First-principles data

compound  symmetry  method  result
Ba₂Au₂Al  C2/m, #12  DFT (r2SCAN)  L* value 80; CIELAB a* (+ red, − green) -3; b* 8; C*ab 9
DyCr₂Si₂  I4/mmm, #139  DFT (r2SCAN)  L* value 77; CIELAB a* (+ red, − green) 3; b* 9; C*ab 10
Y2Pd3PtAl2  P3m1  DFT (r2SCAN)  L* value 76; CIELAB a* (+ red, − green) 13; b* 16; C*ab 21
NdTe₂Se  Cmcm, #63  r²SCAN+rVV10  L* value 79; CIELAB a* (+ red, − green) 10; b* 20; C*ab 22
Ta₁₀W  C2/m, #12  DFT (r2SCAN)  L* value 70; CIELAB a* (+ red, − green) 5; b* -3
ZnIn2Sn  P4/mmm  DFT (r2SCAN)  L* value 96; CIELAB a* (+ red, − green) 0.00; b* 0.00; C*ab 0.00
CaAuBi2  P4/nmm  r²SCAN+rVV10  L* value 82; CIELAB a* (+ red, − green) -2; b* 3; C*ab 3
Hf₃Se₄  P6₃/m, #176  DFT (r2SCAN)  L* value 57; CIELAB a* (+ red, − green) 7; b* -2; C*ab 8
Zr₃Co₂Rh  P4/mmm, #123  DFT (r2SCAN)  L* value 74; CIELAB a* (+ red, − green) 1; b* 0.00; C*ab 1
Hf₆Si₂B  P-62m, #189  DFT (r2SCAN)  L* value 80; CIELAB a* (+ red, − green) -4; b* 8; C*ab 9
Y₆Zn₂₃P  Fm-3m, #225  DFT (r2SCAN)  L* value 81; CIELAB a* (+ red, − green) 1; b* 4; C*ab 4
Sc₄AsSe₂S  P2/m, #10  DFT (r2SCAN)  L* value 52; CIELAB a* (+ red, − green) 11; b* -5; C*ab 12
Ba₂AlGe  Amm2, #38  DFT (r2SCAN)  L* value 70; CIELAB a* (+ red, − green) 1; b* -4; C*ab 4
Fe₂CoB₂  P4/mbm, #127  DFT (r2SCAN)  L* value 77; CIELAB a* (+ red, − green) 0.00; b* 0.00; C*ab 0.00